At the r2SCAN meta-GGA level, VMoAl (No. 156) shows an E_coh of 4.89 eV per atom, a Fermi-level density of states of 0.37 per eV per atom, a Sommerfeld parameter γ from the bare DOS at E_F of 2.58 mJ/(mol K²) and a calculated density of 6.59 g/cm^3.
According to PBEsol+DMFT, delta′-Ti2N has a Sommerfeld coefficient γ of 3.813 mJ/(mol K²).
At the PBEsol+DMFT level, TiV2CN2 (P3m1) (on the lattice of TiW2CN2) shows a Sommerfeld coefficient γ of 20.076 mJ/(mol K²).
At the r²SCAN+U level, YMoO3 (No. 62) shows an isochoric heat capacity C_V at T = 50 K of 15.5 J/(mol K), an isochoric heat capacity C_V at T = 100 K of 42.0 J/(mol K), an isochoric heat capacity C_V at T = 200 K of 79.5 J/(mol K), an isochoric heat capacity C_V at T = 298 K of 98.5 J/(mol K), an isochoric heat capacity C_V at T = 600 K of 117.0 J/(mol K) and an isochoric heat capacity C_V at T = 1000 K of 122.0 J/(mol K).
At the r²SCAN, quasi-harmonic to first order, at constant pressure, with the electrons' part, if any level, Th2C2As (No. 15) shows a heat capacity at constant pressure at 300 K (r2SCAN) of 105.0 J/(mol K).
At the r2SCAN meta-GGA level, CaRu2CP (No. 63) shows a hull distance of 28 meV atom⁻¹, an E_coh of 5.71 eV per atom, a Fermi-level density of states of 0.41 per eV per atom, a Sommerfeld parameter γ from the bare DOS at E_F of 4.80 mJ/(mol K²) and a calculated density of 6.46 g/cm^3.
At the r2SCAN meta-GGA level, CaCoSn2 (Cmcm) shows a hull distance of 105 meV atom⁻¹, an E_coh of 3.64 eV per atom, a Fermi-level density of states of 0.40 per eV per atom, a Sommerfeld parameter γ from the bare DOS at E_F of 3.76 mJ/(mol K²), a calculated density of 6.57 g/cm^3 and an energy of formation including the spin-orbit interaction of -0.306 eV per atom.
At the PBEsol+DMFT at 600 K with a fixed double counting level, Ti5Tc4Cu (P4/mmm) shows a magnetic-ion contribution to the states at the poorer edge of the DMFT gap (0 if there is no gap or a wide band sets it) of 0.00 % and an electronic heat capacity coefficient by DMFT of 21.4 mJ/(mol K²).
At the PET-MAD, harmonic, at constant volume, on a structure that the potential relaxed and DFT didn't level, LaAu3Zn5 (No. 62) shows a harmonic vibrational heat capacity at T = 298 K using a machine-learning force field (MLFF) of 218.7 J/(mol K).
According to r2SCAN meta-GGA, Li2PdGa (No. 216) has a hull distance of 0.0 meV atom⁻¹, an E_coh of 3.06 eV per atom, a Fermi-level density of states of 0.34 per eV per atom, a Sommerfeld parameter γ from the bare DOS at E_F of 3.24 mJ/(mol K²) and a calculated density of 5.71 g/cm^3.
At the r2SCAN meta-GGA level, Ba3Pd4Al4 (No. 63) shows a hull distance of 3 meV atom⁻¹, an E_coh of 4.04 eV per atom, a Fermi-level density of states of 0.52 per eV per atom, a Sommerfeld parameter γ from the bare DOS at E_F of 13.4 mJ/(mol K²) and a calculated density of 5.86 g/cm^3.
At the PBEsol+DMFT level, a slab model of the (010) surface of IrCo (approximately 8 Å in thickness, {0001}-oriented in the parent hexagonal frame, ruthenium in place of the outermost cobalt) shows a Sommerfeld coefficient γ of 6.492 mJ/(mol K²).
According to PBEsol+DMFT, Ti2Fe4AlGa (No. 123) (1:1 superlattice) has a Sommerfeld coefficient γ of 30.960 mJ/(mol K²).
According to r2SCAN meta-GGA, BaNiCuAl5 (No. 44) has a hull distance of 21 meV atom⁻¹, an E_coh of 3.96 eV per atom, a Fermi-level density of states of 0.29 per eV per atom, a Sommerfeld parameter γ from the bare DOS at E_F of 5.52 mJ/(mol K²) and a calculated density of 4.43 g/cm^3.
At the r2SCAN meta-GGA level, NiIrSn4 (P4/mmm) shows a hull distance of 1 meV atom⁻¹, an E_coh of 4.35 eV per atom, a Fermi-level density of states of 0.29 per eV per atom, a Sommerfeld parameter γ from the bare DOS at E_F of 4.08 mJ/(mol K²), a calculated density of 9.69 g/cm^3 and an energy of formation including the spin-orbit interaction of -0.208 eV per atom.
According to r2SCAN meta-GGA, RhPd2Cu (No. 160) has a hull distance of 92 meV atom⁻¹, an E_coh of 4.35 eV per atom, a Fermi-level density of states of 1.04 per eV per atom, a Sommerfeld parameter γ from the bare DOS at E_F of 9.76 mJ/(mol K²) and a calculated density of 11.28 g/cm^3.
According to r²SCAN+rVV10, C12H18BaN8O10 (No. 5) has a vib. entropy (50 K) of 74 J/(mol K), a vib. entropy (100 K) of 201 J/(mol K), a vib. entropy (200 K) of 407 J/(mol K), a vib. entropy (298 K) of 578 J/(mol K), a vib. entropy (600 K) of 1014 J/(mol K) and a vib. entropy (1000 K) of 1460 J/(mol K).
According to r2SCAN meta-GGA, MgZr4O9 (No. 12) has an isochoric heat capacity C_V at T = 50 K of 24 J/(mol K), an isochoric heat capacity C_V at T = 100 K of 88 J/(mol K), an isochoric heat capacity C_V at T = 200 K of 200 J/(mol K), an isochoric heat capacity C_V at T = 298 K of 260 J/(mol K), an isochoric heat capacity C_V at T = 600 K of 322 J/(mol K) and an isochoric heat capacity C_V at T = 1000 K of 339 J/(mol K).
According to r2SCAN meta-GGA, ZrCuSi (Pnma) has a hull distance of 0.0 meV atom⁻¹, an E_coh of 5.46 eV per atom, a Fermi-level density of states of 0.39 per eV per atom, a Sommerfeld parameter γ from the bare DOS at E_F of 2.76 mJ/(mol K²) and a calculated density of 6.56 g/cm^3.
At the r²SCAN+U level, Ag2FeInO4 (No. 164) shows an isochoric heat capacity C_V at T = 50 K of 42.4 J/(mol K), an isochoric heat capacity C_V at T = 100 K of 81.6 J/(mol K), an isochoric heat capacity C_V at T = 200 K of 136.8 J/(mol K), an isochoric heat capacity C_V at T = 298 K of 164.0 J/(mol K), an isochoric heat capacity C_V at T = 600 K of 188.8 J/(mol K) and an isochoric heat capacity C_V at T = 1000 K of 196.0 J/(mol K).
At the r2SCAN meta-GGA level, CaBe2Ge2 (No. 129) shows a hull distance of 28 meV atom⁻¹, an E_coh of 3.80 eV per atom, a Fermi-level density of states of 0.14 per eV per atom, a Sommerfeld parameter γ from the bare DOS at E_F of 1.60 mJ/(mol K²) and a calculated density of 4.27 g/cm^3. When it is measured, the density is 4.21 g/cm³ (CaBe2Ge2 type, X-ray diffraction).
According to a learned potential, harmonic, at constant volume, without any electrons' part, on a structure that the potential relaxed and DFT didn't, Sc5Hf3N8 (No. 166) has a harmonic vibrational heat capacity at T = 298 K using a machine-learning force field (MLFF) of 299 J/(mol K).
At the PBEsol+DMFT level, Cr3PtN (No. 115) shows a Sommerfeld coefficient γ of 29.550 mJ/(mol K²).
At the r2SCAN meta-GGA level, TaNb2Mo5 (No. 139) shows a hull distance of 20 meV atom⁻¹, an E_coh of 6.25 eV per atom, a Fermi-level density of states of 0.52 per eV per atom, a Sommerfeld parameter γ from the bare DOS at E_F of 9.84 mJ/(mol K²), a calculated density of 10.72 g/cm^3 and an energy of formation including the spin-orbit interaction of -0.130 eV per atom.